DFT results

Task: estimate the HSE06 + SOC result for conduction electrons in WLa3N5 (I4/mcm).
Answer: thermoelectric power at room temperature and a carrier density of 1e+18 cm⁻³ -632 μV K⁻¹, thermoelectric power at room temperature and a carrier density of 1e+19 cm⁻³ -435 μV K⁻¹, thermoelectric power at room temperature and a carrier density of 1e+20 cm⁻³ -246 μV K⁻¹ and thermoelectric power at room temperature and a carrier density of 1e+21 cm⁻³ -91 μV K⁻¹

Q: What does r2SCAN+rVV10 shifted to the HSE06 gap give for C12H9BrN2 (P-1)?
A: The long-wavelength refractive index is 2.07, the electronic contribution to the dielectric constant is 4.29, the RI at 589 nm is 2.76, the long-wavelength Δn is 0.881, the double refraction for 589 nm light is 1.948 and the threshold energy for direct absorption of 1 per micrometer is 2.07 eV.